- zirconium silicon telluride [P4/nmm]: PET-OMAD-S (machine-learned potential) wavenumber of the lowest-lying optical phonon at the Brillouin zone centre (negative if imaginary) 83.17 cm⁻¹
- delta′-niobium(III) nitride, (0001) plane strained biaxially by +2%: PET-MAD-S 1.6 (machine-learned potential) wavenumber of the lowest-lying optical phonon at the Brillouin zone centre (negative if imaginary) 157.3 cm⁻¹